At the perturbation theory (r2SCAN) level, cubic AlIn7As8 [F-43m] shows an electronic relative permittivity εel provided to AMSET of 12.0.

At the perturbation theory (r2SCAN) level, Be2Sn2As3P [C2] shows an electronic relative permittivity εel provided to AMSET of 11.0.

At the perturbation theory (r2SCAN) level, hexagonal HfBr2 [P63/mmc] (temperature: 600, bands: hse06, carriers: holes, doping: 19) shows an electronic relative permittivity εel provided to AMSET of 9.0.

According to perturbation theory (r2SCAN), BaCdPbP2 [R-3m] (temperature: 600, bands: hse06, carriers: holes, doping: 19) has an electronic relative permittivity εel provided to AMSET of 12.1.